When Zr2Mn3Ni4 [C2/m] is calculated with r²SCAN, the Zr-4d N(EF) per eV per Zr atom is 0.86, the Mn-3d N(EF) per eV per Mn atom is 0.57 and the Ni-3d N(EF) per eV per Ni atom is 0.44.
We ran r²SCAN on AgAu7In2Sb2 [C2/m] and found that its Ag-4d N(EF) per eV per Ag atom is 0.043, its Au-5d N(EF) per eV per Au atom is 0.094, its In-5s N(EF) per eV per In atom is 0.099, its In-5p N(EF) per eV per In atom is 0.45, its Sb-5s N(EF) per eV per Sb atom is 0.036 and its Sb-5p N(EF) per eV per Sb atom is 0.53.
When Ge5As2Te8 [P-3m1] is calculated with r²SCAN+rVV10, the Ge-4s N(EF) per eV per Ge atom is 0.00, the Ge-4p N(EF) per eV per Ge atom is 0.003, the As-4s N(EF) per eV per As atom is 0.00, the As-4p N(EF) per eV per As atom is 0.010, the Te-5s N(EF) per eV per Te atom is 0.00 and the Te-5p N(EF) per eV per Te atom is 0.002.
We ran r²SCAN on YAgZn10 [Pmmm] and found that its Y-4d N(EF) per eV per Y atom is 1.05, its Ag-4d N(EF) per eV per Ag atom is 0.034 and its Zn-3d N(EF) per eV per Zn atom is 0.007.
We ran r²SCAN on Zr5As3S [P6_3/mcm] and found that its Zr-4d N(EF) per eV per Zr atom is 0.73, its As-4s N(EF) per eV per As atom is 0.016, its As-4p N(EF) per eV per As atom is 0.11 and its S-3p N(EF) per eV per S atom is 0.073.
We ran r²SCAN on LaSc2Ag [P4mm] and found that its La-5d N(EF) per eV per La atom is 1.16, its La-4f N(EF) per eV per La atom is 0.11, its Sc-3d N(EF) per eV per Sc atom is 0.55 and its Ag-4d N(EF) per eV per Ag atom is 0.048.
We ran r²SCAN on WAl [P4/nmm] and found that its W-5d N(EF) per eV per W atom is 0.57 and its Al-3p N(EF) per eV per Al atom is 0.14.
When Y2Mn4Zn3C3 [C2/c] is calculated with r²SCAN, the Y-4d N(EF) per eV per Y atom is 0.40, the Mn-3d N(EF) per eV per Mn atom is 0.52, the Zn-3d N(EF) per eV per Zn atom is 0.007 and the C-2p N(EF) per eV per C atom is 0.20.
We ran r²SCAN on BaPt2SbAs [P2_1/m] and found that its Ba-5d N(EF) per eV per Ba atom is 0.40, its Pt-5d N(EF) per eV per Pt atom is 0.39, its Sb-5s N(EF) per eV per Sb atom is 0.036, its Sb-5p N(EF) per eV per Sb atom is 0.58, its As-4s N(EF) per eV per As atom is 0.068 and its As-4p N(EF) per eV per As atom is 0.39.
When Ca4AgIn [P2_1/m] is calculated with r²SCAN, the Ca-3d N(EF) per eV per Ca atom is 0.53, the Ag-4d N(EF) per eV per Ag atom is 0.021, the In-5s N(EF) per eV per In atom is 0.021 and the In-5p N(EF) per eV per In atom is 0.90.
We ran r²SCAN+U on BiCu3Ni4O12 [Im-3] and found that its Bi-6s N(EF) per eV per Bi atom is 0.027, its Bi-6p N(EF) per eV per Bi atom is 0.006, its Cu-3d N(EF) per eV per Cu atom is 0.068, its Ni-3d N(EF) per eV per Ni atom is 0.22 and its O-2p N(EF) per eV per O atom is 0.19.
We ran r²SCAN on CrCo3Ni [P-1] and found that its Cr-3d N(EF) per eV per Cr atom is 0.79, its Co-3d N(EF) per eV per Co atom is 0.78 and its Ni-3d N(EF) per eV per Ni atom is 0.65.
When GaTi4N2S [P-6m2] is calculated with r²SCAN, the Ga-4s N(EF) per eV per Ga atom is 0.022, the Ga-4p N(EF) per eV per Ga atom is 0.21, the Ti-3d N(EF) per eV per Ti atom is 0.90, the N-2p N(EF) per eV per N atom is 0.055 and the S-3p N(EF) per eV per S atom is 0.052.
We ran r²SCAN on La2PdCu4Ga3 [P-4m2] and found that its La-5d N(EF) per eV per La atom is 0.90, its La-4f N(EF) per eV per La atom is 0.11, its Pd-4d N(EF) per eV per Pd atom is 0.27, its Cu-3d N(EF) per eV per Cu atom is 0.15, its Ga-4s N(EF) per eV per Ga atom is 0.055 and its Ga-4p N(EF) per eV per Ga atom is 0.77.
When KPtUS3 [Cmcm] is calculated with r²SCAN, the Pt-5d N(EF) per eV per Pt atom is 0.53, the U-6d N(EF) per eV per U atom is 0.13, the U-5f N(EF) per eV per U atom is 1.34 and the S-3p N(EF) per eV per S atom is 0.17.
When BaRhZn2 [R3m] is calculated with r²SCAN, the Ba-5d N(EF) per eV per Ba atom is 0.53, the Rh-4d N(EF) per eV per Rh atom is 0.50 and the Zn-3d N(EF) per eV per Zn atom is 0.011.
We ran r²SCAN on Pt3Ag7 [C2/m] and found that its Pt-5d N(EF) per eV per Pt atom is 0.38 and its Ag-4d N(EF) per eV per Ag atom is 0.064.
When Y12Fe6In [Im-3] is calculated with r²SCAN, the Y-4d N(EF) per eV per Y atom is 0.80, the Fe-3d N(EF) per eV per Fe atom is 0.56, the In-5s N(EF) per eV per In atom is 0.017 and the In-5p N(EF) per eV per In atom is 0.36.
We ran r²SCAN on YAgZn3 [Cmcm] and found that its Y-4d N(EF) per eV per Y atom is 1.32, its Ag-4d N(EF) per eV per Ag atom is 0.049 and its Zn-3d N(EF) per eV per Zn atom is 0.009.
When AgIn2Se4 [P-42m] is calculated with r²SCAN+rVV10, the Ag-4d N(EF) per eV per Ag atom is 0.51, the In-5s N(EF) per eV per In atom is 0.006, the In-5p N(EF) per eV per In atom is 0.039 and the Se-4p N(EF) per eV per Se atom is 0.89.
We ran r²SCAN on MgFe2P2 [I4/mmm] and found that its Fe-3d N(EF) per eV per Fe atom is 0.41 and its P-3p N(EF) per eV per P atom is 0.076.
We ran r²SCAN on Sr2ZnSn3 [P6_3/mmc] and found that its Sr-4d N(EF) per eV per Sr atom is 0.099, its Zn-3d N(EF) per eV per Zn atom is 0.001, its Sn-5s N(EF) per eV per Sn atom is 0.014 and its Sn-5p N(EF) per eV per Sn atom is 0.037.
When Pd3Pt2Au4 [C2/m] is calculated with r²SCAN, the Pd-4d N(EF) per eV per Pd atom is 0.97, the Pt-5d N(EF) per eV per Pt atom is 1.08 and the Au-5d N(EF) per eV per Au atom is 0.16.
We ran r²SCAN on La2AgAl3Ge4 [P-4m2] and found that its La-5d N(EF) per eV per La atom is 0.39, its La-4f N(EF) per eV per La atom is 0.13, its Ag-4d N(EF) per eV per Ag atom is 0.034, its Al-3p N(EF) per eV per Al atom is 0.20, its Ge-4s N(EF) per eV per Ge atom is 0.043 and its Ge-4p N(EF) per eV per Ge atom is 0.21.
We ran r²SCAN+rVV10 on ZrVTe4 [C2/m] and found that its Zr-4d N(EF) per eV per Zr atom is 0.21, its V-3d N(EF) per eV per V atom is 0.99, its Te-5s N(EF) per eV per Te atom is 0.006 and its Te-5p N(EF) per eV per Te atom is 0.30.
When SrAgAs [P2_1/m] is calculated with r²SCAN, the Sr-4d N(EF) per eV per Sr atom is 0.00, the Ag-4d N(EF) per eV per Ag atom is 0.001, the As-4s N(EF) per eV per As atom is 0.00 and the As-4p N(EF) per eV per As atom is 0.003.
We ran r²SCAN on Ca2Ni3ZnSi4 [P-4m2] and found that its Ca-3d N(EF) per eV per Ca atom is 0.34, its Ni-3d N(EF) per eV per Ni atom is 0.47, its Zn-3d N(EF) per eV per Zn atom is 0.022 and its Si-3p N(EF) per eV per Si atom is 0.42.
When As8Se3 [R-3m] is calculated with r²SCAN+rVV10, the As-4s N(EF) per eV per As atom is 0.014, the As-4p N(EF) per eV per As atom is 0.086 and the Se-4p N(EF) per eV per Se atom is 0.026.
We ran r²SCAN on CrRhIr6 [P4/mmm] and found that its Cr-3d N(EF) per eV per Cr atom is 0.61, its Rh-4d N(EF) per eV per Rh atom is 1.02 and its Ir-5d N(EF) per eV per Ir atom is 0.73.
We ran r²SCAN on Nb6WMo5 [Immm] and found that its Nb-4d N(EF) per eV per Nb atom is 0.37, its W-5d N(EF) per eV per W atom is 0.52 and its Mo-4d N(EF) per eV per Mo atom is 0.53.
When Ta5Ru6Ge [Immm] is calculated with r²SCAN, the Ta-5d N(EF) per eV per Ta atom is 0.83, the Ru-4d N(EF) per eV per Ru atom is 0.65, the Ge-4s N(EF) per eV per Ge atom is 0.076 and the Ge-4p N(EF) per eV per Ge atom is 0.31.
When Ag6Au5Sn [Immm] is calculated with r²SCAN, the Ag-4d N(EF) per eV per Ag atom is 0.046, the Au-5d N(EF) per eV per Au atom is 0.075, the Sn-5s N(EF) per eV per Sn atom is 0.095 and the Sn-5p N(EF) per eV per Sn atom is 0.54.